Computed values

Crystal & Space group & System & Theory & Result \\
\hline
CdI2-type GeI2 & - & atomically thin sheet, 1 layer & rev-vdW-DF2 & E_vac − E_CBM 3.92 eV \\
Ba2AgO2Cl & R-3m & - & G₀W₀@r2SCAN, before the exciton & one-shot GW bandgap before subtracting the exciton binding energy 4.43 eV \\
ordered FeSe0.25Te0.75 & Amm2, No. 38 & atomically thin sheet, 2 layers & PBE+D3(BJ) & density of electronic states g(E) within roughly 0.2 eV on either side of the Fermi level 0.621 states/eV per atom; spin polarization ratio near the Fermi energy 18.92 %; maximum local spin moment 1.994 μB \\
Ba1 Cs2 Ge4 & P-4m2, No. 115 & - & r2SCAN+rVV10 & maximum local moment m_max 0.03 μB; saturation magnetization 0.02 T; absolute value of the spin polarization at E_F 39 %; energetic preference for ferromagnetism over the lowest-lying alternative ordering 6 meV per magnetic atom \\